Simulation summary

Q: What does DFT-r2SCAN give for Mg14CrCu intermetallic [P-6m2, No. 187]?
A: The mean Bader charge (Cr) is -4.02 e and the mean Bader charge (Cu) is -2.68 e.

Task: estimate the DFT-HSE06 result for calcium aluminum chromium oxide (Ca2AlCrO5) [Ima2, No. 46].
Answer: calculated least direct gap 4.51 eV

Q: What does r²SCAN+U+rVV10 give for cesium strontium copper chloride (CsSrCu2Cl6) [P-1, No. 2]?
A: The volume is 26.7 Å³ per atom.

Q: What does DFT-r2SCAN give for lithium manganese carbide (LiMnC) [P4/nmm, No. 129]?
A: The energy of formation is 0.00 eV per atom.

Q: What does DFT-r2SCAN give for a neutral sulfur monovacancy (V_S) in europium zirconium sulfide (Eu5Zr3S12) [P-62m, No. 189] (sulfur-rich environment, lattice site 3f at (x, y, z) = (0.53, 0, 0))?
A: The unrelaxed formation energy is 3.16 eV and the change of net moment is 2 μB.

Q: What does DFT-r2SCAN give for Pt3Au intermetallic [Pm-3m, No. 221]?
A: The calculated band gap is 0.00 eV.

Q: What does DD-RSH-CAM with spin-orbit coupling give for ordered Ga0.125Al0.875Sb [F-43m, No. 216]?
A: The calculated band gap is 1.17 eV.

Q: What does DFT-r2SCAN give for CuReF6 [Cc]?
A: The calculated least direct gap is 0.44 eV and the calculated band gap with spin-orbit coupling is 0.31 eV.

Task: estimate the r²SCAN+rVV10 result for Pnma PtSi(100) on P21/c NdS2(100) (remark: this method failed a lab check: work of separation).
Answer: work of separation 1.05 J/m²

Task: estimate the DFT-r2SCAN result for copper gallium chromium selenide (CuGaCr4Se8) [F-43m, No. 216].
Answer: bulk modulus 79 GPa

Measurements on unstrained Mn3Ir (phase not stated) find an ordered moment of 2.6 μB (for Mn).
Q: What does DFT-PBEsol give for Mn3Ir intermetallic [I4/mmm, No. 139] (+2.4% equibiaxial strain in (001), other strain components zero)?
A: The density of states within about 0.2 eV of the Fermi level is 1.407 states/eV per atom, the spin polarisation near the Fermi level is 7.41 %, the largest spin moment on one atom is 0.976 μB, the energy relative to the unstrained cell is 25.82 meV/atom and the mean in-plane stress, positive in tension is 14.40 GPa.

Q: What does DFT-r2SCAN give for CuZn2Al intermetallic [Pmmn, No. 59]?
A: The width of hyperbolic range is 0.18 eV and the mean interband ε2 from 800 to 2500 nm is 28.

Task: estimate the DFT-r2SCAN result for rubidium nickel uranium sulfide (Rb2Ni2US4) [C2/m, No. 12].
Answer: sizes of spin moments (with spin-orbit coupling, Ni) 0.82 μB, sizes of spin moments (with spin-orbit coupling, U) 1.72 μB and net spin moment (with spin-orbit coupling) 0.10 μB per formula unit

Task: estimate the r²SCAN+U result for BeV4O9 [P4/n].
Answer: shear modulus 69 GPa and Young's modulus 176 GPa

Q: What does DFT-PBEsol give for Zn5HgTe6 [P1]?
A: The energy of formation is -0.23 eV per atom.

Task: estimate the DFT-r2SCAN result for MgPtTeO6 [P4_2nm, No. 102].
Answer: highest phonon frequency 799 cm-1, highest longitudinal phonon frequency at gamma 782 cm-1, mean phonon frequency 418 cm-1, Debye temperature of the mean phonon frequency 803 K, widest phonon gap 89 cm-1 and zero point energy 77.8 meV/atom

Task: estimate the DFT-HSE06 result for lanthanum niobium oxide (LaNb3O9) [P2_1/m, No. 11].
Answer: net moment 0.00 μB per atom

Task: estimate the DFT-r2SCAN result for Sr4Au3Bi intermetallic [I4/mmm, No. 139].
Answer: nearest neighbours (Sr–Au) 3.30 Å and nearest neighbours (Sr–Bi) 3.41 Å

Task: estimate the DFT-PBEsol result for the (101) surface of europium iron phosphide (EuFe2P2) [I4/mmm, No. 139] (film thickness 3.5 Å).
Answer: density of states within about 0.2 eV of the Fermi level 1.971 states/eV per atom, spin polarisation near the Fermi level 29.75 % and largest spin moment on one atom 6.643 μB

Q: What does DFT-r2SCAN give for lanthanum platinum boride (LaPt3B) [P4mm, No. 99]?
A: The permittivity at 633 nm (ε1) is 3.3 and the permittivity at 633 nm (ε2) is 35.

Q: What does r²SCAN+rVV10 with HSE06 band edges give for F on Te's site in Rb2Hg2SnTe4 [C2/m] (site 4i at 0.49 0 0.25, in the growth that favours it most)?
A: The formation energy with Fermi level at valence band top (charge +1) is 0.89 eV and the formation energy with Fermi level at valence band top (charge -1) is 1.15 eV.

Task: estimate the r²SCAN+rVV10 with HSE06 band edges result for a SrAgP (10-10) (P6_3/mmc)/molybdenum ditelluride (0001) (P6_3/mmc) junction.
Answer: valence offset (film less substrate) 0.822 eV and conduction offset (film less substrate) 0.556 eV

Task: estimate the r²SCAN shifted to the HSE06 gap result for LaCmS3 [Pnma, No. 62].
Answer: refractive index at 589 nm (along a) 2.89, refractive index at 589 nm (along b) 2.91 and refractive index at 589 nm (along c) 2.94

Q: What does HSE06 with r²SCAN's spin-orbit shift give for a bilayer with calcium iodide on top of germanium selenide?
A: The calculated lower sheet's gap is 1.82 eV and the calculated upper sheet's gap is 4.65 eV.